Computed values

Calculations on As4TeSe5 in P-1 with r2SCAN+rVV10 yield a conventional cell volume of 538.6 Å³ and a number of formula units Z of 2.
Calculations on HfTiCo2Ge4 in P4mm with DFT (PBEsol) yield a unit-cell volume of 117.4 Å³ and a number of formula units Z of 1.
With DFT (r2SCAN), we obtain for triclinic ZrNbWN5 in P-1, #2 a cell volume V of 429.1 Å³ and a number of formula units Z of 4.
Calculations on Ta3W2V in P4/mmm with DFT-LDA yield a unit cell volume of 94.62 Å³ and a number of atoms in the cell of 6.